Calculated properties

GFN1-xTB (tight binding) predicts that AlB<sub>5</sub>As<sub>6</sub> [No. 6] has a cell volume (12 atoms) of 172.6 Å³. DFT (PBEsol) predicts that PbGeAs<sub>2</sub> [No. 122] has a cell volume of 404.8 Å³ and a number of atoms in the cell of 16. MS-PBEl gives KPrO<sub>2</sub> (potassium praseodymium oxide) [No. 166] a unit-cell volume (hexagonal axes) of 216.8 Å³ and a number of formula units Z of 3. r2SCAN+rVV10 predicts that Sr<sub>4</sub>Pt<sub>3</sub>P (strontium platinum phosphide) [No. 25] has a unit-cell volume (Z = 1) of 210.8 Å³ and a volume per atom of 26.35 Å³. CHGNet 0.3.0 (machine-learned potential) gives ordered InP<sub>0.75</sub>As<sub>0.25</sub> [No. 160] a unit-cell volume (hexagonal axes) of 652.2 Å³ and a number of atoms in the cell of 24. DFT (PBEsol) predicts that Y<sub>2</sub>O<sub>2</sub>Se [No. 139] has a cell volume V (10 atoms) of 171.5 Å³. r2SCAN meta-GGA gives BaRe<sub>2</sub>Ir<sub>4</sub>P<sub>2</sub> (barium rhenium iridium phosphide) [No. 123] a unit-cell volume (Z = 1) of 155.8 Å³ and a volume per atom of 17.31 Å³. r2SCAN meta-GGA gives Ag<sub>9</sub>Cu intermetallic [No. 47] a volume of the unit cell of 167.4 Å³ and a number of formula units Z of 1. r2SCAN meta-GGA gives YTaPd<sub>2</sub>Sn<sub>2</sub> intermetallic [No. 31] a conventional cell volume of 260.8 Å³ and a number of formula units Z of 2. r2SCAN+rVV10 gives C<sub>18</sub>H<sub>26</sub>N<sub>2</sub>Se<sub>2</sub>Sn [No. 5] a conventional cell volume of 967.3 Å³, a number of formula units Z of 2 and a volume per atom of 9.870 Å³. r2SCAN meta-GGA predicts that Sc<sub>3</sub>Pt<sub>4</sub>Si<sub>4</sub> (scandium platinum silicide) [No. 71] has a unit cell volume (Z = 2) of 355.3 Å³ and a volume per atom of 16.15 Å³. r2SCAN+rVV10 predicts that Cu2ZnAs2 [I4/mmm] has a cell volume (Z = 2) of 160.0 Å³ and a volume per atom of 16.00 Å³. DFT (PBEsol) predicts that ZrY<sub>2</sub>SiO<sub>7</sub> [No. 8] has a unit cell volume of 318.5 Å³ and a number of atoms in the cell of 22. r2SCAN meta-GGA predicts that NaCu<sub>5</sub>V<sub>2</sub>S<sub>8</sub> (sodium copper vanadium sulfide) [No. 111] has a unit cell volume of 338.1 Å³ and a number of atoms in the cell of 16. r2SCAN meta-GGA predicts that PtNi3Se6 [R3] has a unit cell volume (hexagonal axes) of 543.6 Å³ and a number of atoms in the cell of 30. r2SCAN meta-GGA gives CeAsO<sub>4</sub>Cl [No. 12] a conventional cell volume (Z = 4) of 459.5 Å³. DFT (PBE) predicts that fluorite-type LaH2 [Fm-3m] has a unit-cell volume of 180.8 Å³, a number of formula units Z of 4 and a volume per atom of 15.07 Å³. DFT (PBEsol) predicts that MnFeCo<sub>4</sub>Ni<sub>4</sub> intermetallic [No. 25] (remark: doubtful) has a unit-cell volume (Z = 1) of 104.3 Å³ and a volume per atom of 10.43 Å³. MACE-MPA-0 (machine-learned potential) predicts that LuAg<sub>2</sub>GaO<sub>4</sub> (lutetium silver gallium oxide) [No. 1] has a unit cell volume (Z = 3) of 339.0 Å³. PET-OMAD-S+D3(BJ) (machine-learned potential) gives H<sub>2</sub>CdO<sub>2</sub> [No. 164] a volume of the conventional unit cell (Z = 1) of 47.16 Å³. DFT (PBEsol) predicts that PuPt<sub>2</sub> intermetallic [No. 227] has a volume of the conventional unit cell of 436.8 Å³ and a number of formula units Z of 8. GAM gives ZnAlGaSe<sub>4</sub> (zinc aluminum gallium selenide) [No. 74] a cell volume of 649.9 Å³, a number of atoms in the cell of 28 and a volume per atom of 23.21 Å³. r2SCAN+U+rVV10 predicts that Co<sub>2</sub>SeO<sub>6</sub>Te [No. 148] has a cell volume (hexagonal axes, 60 atoms) of 826.2 Å³. HSE06 hybrid DFT predicts that MoZr2TiN4 [Cmmm] has a unit cell volume (16 atoms) of 172.4 Å³. PET-OMAD-S (machine-learned potential) predicts that C15 Al<sub>2</sub>Ca has a cell volume of 501.6 Å³ and a number of formula units Z of 8. DFT (PBEsol) gives CuAu-ordered In<sub>0.5</sub>Ga<sub>0.5</sub>Sb a unit cell volume (4 atoms) of 126.2 Å³. r2SCAN meta-GGA gives Ba<sub>6</sub>SiGeO<sub>2</sub> [No. 123] a cell volume of 309.2 Å³ and a number of formula units Z of 1. PET-OMat-S (machine-learned potential) gives ZrNi<sub>2</sub>P<sub>2</sub> (zirconium nickel phosphide) [No. 139] a unit-cell volume of 130.8 Å³ and a number of atoms in the cell of 10. DFT (PBEsol) gives Cu5PdAu6In4 [Fmmm] a cell volume V (Z = 4) of 1025 Å³. DFT (PBEsol) predicts that MnTe<sub>2</sub> (manganese telluride) [No. 205] has a unit cell volume of 278.4 Å³ and a number of formula units Z of 4. DFT (PBEsol) predicts that Ba<sub>2</sub>OPo [No. 129] has a unit cell volume (Z = 2) of 255.8 Å³ and a volume per atom of 31.98 Å³. r2SCAN+rVV10 gives K2CN2 [C2/m] a unit-cell volume of 175.2 Å³ and a number of formula units Z of 2.